DFT results

ordered Zr0.5Ti0.5Te2 (space group P2/m, #10), -1.2% biaxial strain in the (100) plane / r2SCAN+D3(BJ) / first-shell Te bond distance (max.): 2.871 Å / lattice strain Δd/d0 of the (100) planes: 0.727 %
In4S2Te3Se (space group P1, #1) / HSE06 / first-shell Te bond distance (max.): 2.848 Å
Sc4SbTe4 (space group C2/m, #12), +1% uniaxial strain along [001] / r2SCAN / first-shell Te bond distance (max.): 2.977 Å / mean ε_trans: -0.246 %